r2SCAN with HSE06 band edges run on Sr2OCN2 (space group No. 166), O interstitial (O_i) (remark: further charges may be stable) finished: ZPL energy for hole capture by the -1 charge state = 2.46 eV
r2SCAN+rVV10 with HSE06 band edges run on Ge4Se9 (space group Pca21), interstitial H finished: zero-phonon line for electron capture in charge state 0 = 1.25 eV, reorganisation energy λ for electron capture by a centre of charge 0 = 1.09 eV
r2SCAN+rVV10 with HSE06 band edges run on m-gallium(II) telluride, H interstitial (H_i) finished: ZPL energy for hole capture by the 0 charge state = 1.31 eV, lattice reorganization energy λ (h⁺ capture, initial q = 0) = 0.20 eV, average phonon energy ⟨ħω⟩ for hole trapping at a defect of charge 0 = 19 meV, S (Huang–Rhys, lower bound) for h⁺ capture at q = 0 = 10.5, classical hole capture barrier from the configuration coordinate diagram (initial charge 0) = 1.58 eV, vertical emission energy for radiative hole capture by the 0 state = 1.11 eV
r2SCAN with HSE06 band edges run on BaPF7 (space group No. 2), O substitutional on F (OF), site multiplicity 2, Wyckoff letter i, coordinates 0.4, 0.69, 0.25 finished: zero-phonon line for electron capture in charge state 0 = 5.69 eV, average vibrational quantum for electron capture by a centre of charge 0 = 70 meV, peak emission energy Eem for electron capture at charge 0 (if radiative) = 3.34 eV, emission FWHM at 300 K for electron capture in charge state 0 = 1.02 eV
r2SCAN+rVV10 with HSE06 band edges run on ZnErCsSe3 (space group No. 63), Mn substitutional on Zn (MnZn) finished: ZPL energy for hole capture by the -1 charge state = 2.78 eV, lattice reorganization energy λ (h⁺ capture, initial q = -1) = 0.37 eV, average phonon energy ⟨ħω⟩ for hole trapping at a defect of charge -1 = 18 meV, vertical emission energy for radiative hole capture by the -1 state = 2.40 eV
r2SCAN with HSE06 band edges run on gamma-germanium(IV) nitride (space group No. 227), N-on-Ge antisite (NGe), position 8a, x/a = 0.12, y/b = 0.12, z/c = 0.12 (remark: further charges may be stable) finished: ZPL energy for hole capture by the -1 charge state = 1.78 eV, lattice reorganization energy λ (h⁺ capture, initial q = -1) = 0.39 eV, average phonon energy ⟨ħω⟩ for hole trapping at a defect of charge -1 = 81 meV, classical hole capture barrier from the configuration coordinate diagram (initial charge -1) = 1.26 eV, vertical emission energy for radiative hole capture by the -1 state = 1.40 eV, emission FWHM at 300 K for hole capture in charge state -1 = 0.44 eV
hybrid DFT (HSE06) run on stannite-type ZnCu2SiTe4, Si-on-Zn antisite (SiZn) finished: zero-phonon line for electron capture in charge state +1 = 0.69 eV, reorganisation energy λ for electron capture by a centre of charge +1 = 0.31 eV, peak emission energy Eem for electron capture at charge +1 (if radiative) = 0.38 eV, emission FWHM at 300 K for electron capture in charge state +1 = 0.31 eV
r2SCAN+rVV10 with HSE06 band edges run on GaBiTe (space group No. 8), Bi-site vacancy (VBi), position 2a, x/a = 0, y/b = 0, z/c = 0 finished: ZPL energy for hole capture by the -1 charge state = 0.92 eV, lattice reorganization energy λ (h⁺ capture, initial q = -1) = 0.12 eV, average phonon energy ⟨ħω⟩ for hole trapping at a defect of charge -1 = 12 meV, S (Huang–Rhys, lower bound) for h⁺ capture at q = -1 = 9.7, classical hole capture barrier from the configuration coordinate diagram (initial charge -1) = 1.36 eV, vertical emission energy for radiative hole capture by the -1 state = 0.81 eV
r2SCAN with HSE06 band edges run on cotunnite HfO2 (space group Pnma), N on O's site, site 4c at 0.48 0.25 0.84 (remark: further charges may be stable) finished: zero-phonon line for electron capture in charge state 0 = 3.14 eV, reorganisation energy λ for electron capture by a centre of charge 0 = 1.26 eV, average vibrational quantum for electron capture by a centre of charge 0 = 52 meV, lower bound on the HR factor for electron capture at charge 0 = 24.5, configuration-coordinate crossing-point barrier for electron capture by the 0 charge state = 0.70 eV, peak emission energy Eem for electron capture at charge 0 (if radiative) = 1.88 eV
r2SCAN+rVV10 with HSE06 band edges run on ScSiSe3 (space group No. 148), Sb substitutional on Se (SbSe) (remark: further charges may be stable) finished: ZPL energy for hole capture by the -1 charge state = 1.30 eV, lattice reorganization energy λ (h⁺ capture, initial q = -1) = 0.26 eV, average phonon energy ⟨ħω⟩ for hole trapping at a defect of charge -1 = 30 meV, S (Huang–Rhys, lower bound) for h⁺ capture at q = -1 = 8.4, classical hole capture barrier from the configuration coordinate diagram (initial charge -1) = 1.08 eV, vertical emission energy for radiative hole capture by the -1 state = 1.05 eV
r2SCAN with HSE06 band edges run on K2NiF4-type calcium orthogermanate, Li substitutional on Ca (LiCa) finished: zero-phonon line for electron capture in charge state 0 = 4.03 eV, reorganisation energy λ for electron capture by a centre of charge 0 = 1.43 eV, average vibrational quantum for electron capture by a centre of charge 0 = 59 meV, configuration-coordinate crossing-point barrier for electron capture by the 0 charge state = 1.19 eV, peak emission energy Eem for electron capture at charge 0 (if radiative) = 2.60 eV, emission FWHM at 300 K for electron capture in charge state 0 = 0.76 eV
r2SCAN with HSE06 band edges run on Y2BaK7B15O30 (space group No. 155), Be substitutional on B (BeB), 9d site (0.75, 0, 0) (remark: further charges may be stable) finished: zero-phonon line for electron capture in charge state 0 = 3.75 eV, reorganisation energy λ for electron capture by a centre of charge 0 = 1.94 eV, average vibrational quantum for electron capture by a centre of charge 0 = 89 meV, lower bound on the HR factor for electron capture at charge 0 = 21.9, configuration-coordinate crossing-point barrier for electron capture by the 0 charge state = 0.43 eV, peak emission energy Eem for electron capture at charge 0 (if radiative) = 1.82 eV
r2SCAN with HSE06 band edges run on Pt3Ca2O8 (space group No. 166), Y substitutional on Ca (YCa) (remark: further charges may be stable) finished: ZPL energy for hole capture by the 0 charge state = 1.96 eV, lattice reorganization energy λ (h⁺ capture, initial q = 0) = 0.94 eV, average phonon energy ⟨ħω⟩ for hole trapping at a defect of charge 0 = 44 meV, S (Huang–Rhys, lower bound) for h⁺ capture at q = 0 = 21.2, classical hole capture barrier from the configuration coordinate diagram (initial charge 0) = 0.28 eV, vertical emission energy for radiative hole capture by the 0 state = 1.02 eV
r2SCAN with HSE06 band edges run on zincblende magnesium sulphide, S-site vacancy (VS) finished: zero-phonon line for electron capture in charge state +2 = 2.29 eV, reorganisation energy λ for electron capture by a centre of charge +2 = 1.13 eV, average vibrational quantum for electron capture by a centre of charge +2 = 22 meV, lower bound on the HR factor for electron capture at charge +2 = 50.2, configuration-coordinate crossing-point barrier for electron capture by the +2 charge state = 0.30 eV, peak emission energy Eem for electron capture at charge +2 (if radiative) = 1.16 eV
hybrid DFT (HSE06) run on wolframite-type ScNbO4 (space group P2/c), interstitial Sc finished: ZPL energy for hole capture by the +2 charge state = 3.54 eV, average phonon energy ⟨ħω⟩ for hole trapping at a defect of charge +2 = 78 meV
r2SCAN with HSE06 band edges run on Ba2MgMoO6 (space group Fm-3m), F on O's site (remark: further charges may be stable) finished: ZPL energy for hole capture by the 0 charge state = 2.67 eV, lattice reorganization energy λ (h⁺ capture, initial q = 0) = 0.90 eV, average phonon energy ⟨ħω⟩ for hole trapping at a defect of charge 0 = 74 meV, S (Huang–Rhys, lower bound) for h⁺ capture at q = 0 = 12.2, classical hole capture barrier from the configuration coordinate diagram (initial charge 0) = 0.87 eV, vertical emission energy for radiative hole capture by the 0 state = 1.77 eV
r2SCAN with HSE06 band edges run on K2Na4Be2O5 (space group P42/mnm), interstitial O (remark: further charges may be stable) finished: ZPL energy for hole capture by the -2 charge state = 2.49 eV, lattice reorganization energy λ (h⁺ capture, initial q = -2) = 0.74 eV, average phonon energy ⟨ħω⟩ for hole trapping at a defect of charge -2 = 55 meV, S (Huang–Rhys, lower bound) for h⁺ capture at q = -2 = 13.3, classical hole capture barrier from the configuration coordinate diagram (initial charge -2) = 1.04 eV, vertical emission energy for radiative hole capture by the -2 state = 1.75 eV
r2SCAN+rVV10 with HSE06 band edges run on Ge2SeS (space group No. 26), Se-site vacancy (VSe) finished: zero-phonon line for electron capture in charge state +1 = 1.17 eV, reorganisation energy λ for electron capture by a centre of charge +1 = 0.44 eV, average vibrational quantum for electron capture by a centre of charge +1 = 11 meV, lower bound on the HR factor for electron capture at charge +1 = 41.4, configuration-coordinate crossing-point barrier for electron capture by the +1 charge state = 0.30 eV, peak emission energy Eem for electron capture at charge +1 (if radiative) = 0.73 eV
hybrid DFT (HSE06) run on YAlO3 (space group Pnma), Y vacancy finished: zero-phonon line for electron capture in charge state -2 = 5.93 eV, reorganisation energy λ for electron capture by a centre of charge -2 = 1.31 eV, average vibrational quantum for electron capture by a centre of charge -2 = 67 meV, lower bound on the HR factor for electron capture at charge -2 = 19.6, configuration-coordinate crossing-point barrier for electron capture by the -2 charge state = 4.06 eV, peak emission energy Eem for electron capture at charge -2 (if radiative) = 4.62 eV
r2SCAN+rVV10 with HSE06 band edges run on Te2SO7 (space group No. 31), O-site vacancy (VO), position 2a, x/a = 0, y/b = 0.06, z/c = 0.09 (remark: further charges may be stable; The perfect crystal gains by a distortion that a defect or a carrier set off in another calculation, so it is probably unstable at 0 K, and these numbers are for the undistorted form) finished: zero-phonon line for electron capture in charge state +2 = 2.41 eV, reorganisation energy λ for electron capture by a centre of charge +2 = 1.61 eV, average vibrational quantum for electron capture by a centre of charge +2 = 43 meV, lower bound on the HR factor for electron capture at charge +2 = 37.3, configuration-coordinate crossing-point barrier for electron capture by the +2 charge state = 0.10 eV, peak emission energy Eem for electron capture at charge +2 (if radiative) = 0.80 eV
r2SCAN with HSE06 band edges run on Y2Ba3O6 (space group No. 139), Ba-site vacancy (VBa), Wyckoff position 4e at (0, 0, 0.18) (remark: further charges may be stable) finished: zero-phonon line for electron capture in charge state -1 = 3.27 eV, reorganisation energy λ for electron capture by a centre of charge -1 = 0.98 eV, average vibrational quantum for electron capture by a centre of charge -1 = 42 meV, lower bound on the HR factor for electron capture at charge -1 = 23.2, configuration-coordinate crossing-point barrier for electron capture by the -1 charge state = 1.34 eV, peak emission energy Eem for electron capture at charge -1 (if radiative) = 2.29 eV
r2SCAN+rVV10 with HSE06 band edges run on 2H-tungsten disulphide (space group No. 194), W interstitial (W_i) (remark: further charges may be stable) finished: zero-phonon line for electron capture in charge state +2 = 0.84 eV, reorganisation energy λ for electron capture by a centre of charge +2 = 0.05 eV, peak emission energy Eem for electron capture at charge +2 (if radiative) = 0.79 eV, emission FWHM at 300 K for electron capture in charge state +2 = 0.12 eV
r2SCAN+rVV10 with HSE06 band edges run on SnTiO3 (space group No. 11), Ti interstitial (Ti_i) (remark: further charges may be stable) finished: ZPL energy for hole capture by the +2 charge state = 1.68 eV, lattice reorganization energy λ (h⁺ capture, initial q = +2) = 0.63 eV, average phonon energy ⟨ħω⟩ for hole trapping at a defect of charge +2 = 69 meV, S (Huang–Rhys, lower bound) for h⁺ capture at q = +2 = 9.1, classical hole capture barrier from the configuration coordinate diagram (initial charge +2) = 0.44 eV, vertical emission energy for radiative hole capture by the +2 state = 1.05 eV
r2SCAN+rVV10 with HSE06 band edges run on molybdenum disulphide (MoS2) (space group No. 194), Ni substitutional on Mo (NiMo) (remark: The perfect crystal gains by a distortion that a defect or a carrier set off in another calculation, so it is probably unstable at 0 K, and these numbers are for the undistorted form) finished: ZPL energy for hole capture by the -1 charge state = 0.95 eV, lattice reorganization energy λ (h⁺ capture, initial q = -1) = 0.07 eV, vertical emission energy for radiative hole capture by the -1 state = 0.88 eV, emission FWHM at 300 K for hole capture in charge state -1 = 0.14 eV
r2SCAN with HSE06 band edges run on Ga2Ca3P4 (space group No. 15), Cr substitutional on Ga (CrGa) finished: zero-phonon line for electron capture in charge state 0 = 1.03 eV, reorganisation energy λ for electron capture by a centre of charge 0 = 0.27 eV, average vibrational quantum for electron capture by a centre of charge 0 = 32 meV, lower bound on the HR factor for electron capture at charge 0 = 8.6, configuration-coordinate crossing-point barrier for electron capture by the 0 charge state = 0.53 eV, peak emission energy Eem for electron capture at charge 0 (if radiative) = 0.76 eV
r2SCAN with HSE06 band edges run on Zn7MgSe8 (space group No. 216), Se interstitial (Se_i) finished: zero-phonon line for electron capture in charge state +1 = 2.14 eV, reorganisation energy λ for electron capture by a centre of charge +1 = 0.24 eV, average vibrational quantum for electron capture by a centre of charge +1 = 28 meV, lower bound on the HR factor for electron capture at charge +1 = 8.6, configuration-coordinate crossing-point barrier for electron capture by the +1 charge state = 3.80 eV, peak emission energy Eem for electron capture at charge +1 (if radiative) = 1.90 eV
r2SCAN with HSE06 band edges run on Zn4P6N12S (space group No. 217), S interstitial (S_i) finished: ZPL energy for hole capture by the -1 charge state = 4.07 eV, lattice reorganization energy λ (h⁺ capture, initial q = -1) = 1.38 eV, average phonon energy ⟨ħω⟩ for hole trapping at a defect of charge -1 = 37 meV, S (Huang–Rhys, lower bound) for h⁺ capture at q = -1 = 36.9, classical hole capture barrier from the configuration coordinate diagram (initial charge -1) = 1.32 eV, vertical emission energy for radiative hole capture by the -1 state = 2.69 eV
r2SCAN with HSE06 band edges run on hafnon (hafnium orthosilicate), Ta substitutional on Si (TaSi) (remark: further charges may be stable) finished: ZPL energy for hole capture by the 0 charge state = 5.18 eV, lattice reorganization energy λ (h⁺ capture, initial q = 0) = 1.30 eV, average phonon energy ⟨ħω⟩ for hole trapping at a defect of charge 0 = 70 meV, S (Huang–Rhys, lower bound) for h⁺ capture at q = 0 = 18.5, classical hole capture barrier from the configuration coordinate diagram (initial charge 0) = 2.91 eV, vertical emission energy for radiative hole capture by the 0 state = 3.89 eV
r2SCAN with HSE06 band edges run on strontium indate (SrIn2O4) (space group No. 62), Mg substitutional on In (MgIn), Wyck. 4c, x/a = 0.07, y/b = 0.25, z/c = 0.39 finished: zero-phonon line for electron capture in charge state 0 = 2.39 eV, reorganisation energy λ for electron capture by a centre of charge 0 = 1.21 eV, average vibrational quantum for electron capture by a centre of charge 0 = 52 meV, lower bound on the HR factor for electron capture at charge 0 = 23.1, configuration-coordinate crossing-point barrier for electron capture by the 0 charge state = 0.29 eV, peak emission energy Eem for electron capture at charge 0 (if radiative) = 1.19 eV
r2SCAN with HSE06 band edges run on HgAg2GeSeS3 (space group No. 8), Se-site vacancy (VSe) (remark: further charges may be stable) finished: ZPL energy for hole capture by the +1 charge state = 0.84 eV, lattice reorganization energy λ (h⁺ capture, initial q = +1) = 0.63 eV, average phonon energy ⟨ħω⟩ for hole trapping at a defect of charge +1 = 16 meV, S (Huang–Rhys, lower bound) for h⁺ capture at q = +1 = 38.0, classical hole capture barrier from the configuration coordinate diagram (initial charge +1) = 0.02 eV
r2SCAN with HSE06 band edges run on norsethite barium magnesium carbonate (space group No. 167), Mg interstitial (Mg_i) (remark: further charges may be stable) finished: ZPL energy for hole capture by the +1 charge state = 3.68 eV, lattice reorganization energy λ (h⁺ capture, initial q = +1) = 2.99 eV
r2SCAN+rVV10 with HSE06 band edges run on 2H-tungsten diselenide (space group No. 194), C interstitial (C_i) finished: zero-phonon line for electron capture in charge state 0 = 0.77 eV, reorganisation energy λ for electron capture by a centre of charge 0 = 0.35 eV, average vibrational quantum for electron capture by a centre of charge 0 = 20 meV, configuration-coordinate crossing-point barrier for electron capture by the 0 charge state = 0.12 eV, peak emission energy Eem for electron capture at charge 0 (if radiative) = 0.42 eV, emission FWHM at 300 K for electron capture in charge state 0 = 0.32 eV